Calculated properties

At the r²SCAN+rVV10 level, Ta3PoI5 (space group P-1) shows a cell volume of 585.2 Å³ and a number of atoms in the cell of 18.
According to GGA-PBEsol, GaNaFr2ClF5 (space group I4mm) has a volume of the unit cell (Z = 2) of 391.7 Å³ and a volume per atom of 19.59 Å³.
According to r²SCAN, PbMn4Ca2Ge3 (space group Amm2) (remark: doubtful) has a unit cell volume (20 atoms) of 418.8 Å³.
According to MACE-MPA-0 (machine-learned potential), InLuLa2O6 (space group R3) has a conventional cell volume (hexagonal axes, 30 atoms) of 466.3 Å³ and a volume per atom of 15.54 Å³.
At the MACE-MPA-0 (machine-learned potential) level, AlInCu2Se4 (space group P-3m1) shows a volume of the unit cell (8 atoms) of 198.7 Å³.
According to r²SCAN+rVV10, RbCs2K2F5 (space group C2/m) has a unit cell volume of 442.6 Å³ and a number of formula units Z of 2.
At the GGA-PBE level, GeSi7C8 (space group R3m) shows a conventional cell volume (hexagonal axes) of 513.9 Å³ and a number of atoms in the cell of 48.
At the GGA-PBE level, Al5GaAsP5 (space group Pmm2) shows a unit cell volume (Z = 1) of 255.4 Å³.
According to rVV10, SnSrBr4 (space group P4/nmm) has a unit cell volume (12 atoms) of 381.6 Å³.
At the MACE-MPA-0 (machine-learned potential) level, SnMgSb2 (space group R3m) shows a volume of the conventional unit cell (hexagonal axes, Z = 3) of 417.8 Å³.
At the HSE level, Cs2KLuF6 (space group Fm-3m) shows a cell volume V of 847.6 Å³ and a number of atoms in the cell of 40.
According to Stillinger-Weber (force field), CdZnSe2 (space group Pmn21) has a unit cell volume of 200.7 Å³, a number of atoms in the cell of 8 and a volume per atom of 25.09 Å³.